DFT results

zirconium chromium phosphide (ZrCrP) (Pnma) by r2SCAN+rVV10 => conventional cell volume 183.0 Å³, number of formula units Z 4
Rh3Zn intermetallic (Pm-3m) by LDA => unit-cell volume 52.72 Å³, number of atoms in the cell 4, volume per atom 13.18 Å³
CdCu2GeS4 (Ama2) by GGA-PBEsol => volume of the conventional unit cell (32 atoms) 628.1 Å³
titanium tantalum germanide (Ti2TaGe2) (Cmmm) by r²SCAN => volume of the conventional unit cell (Z = 4) 321.8 Å³, volume per atom 16.09 Å³
CO6Si2 (C222) by MACE-MPA-0 (machine-learned potential) => volume of the unit cell 212.9 Å³, number of formula units Z 2
CN2Re9 (P-62m) by GGA-PBEsol => unit cell volume 145.6 Å³, number of formula units Z 1
Hf3Pd2Al3 intermetallic (P-62m) by GGA-PBEsol => unit cell volume (Z = 1) 143.5 Å³
CdHgS3Te2Zn3 (Cm) by r2SCAN+rVV10 => conventional cell volume 494.8 Å³, number of atoms in the cell 20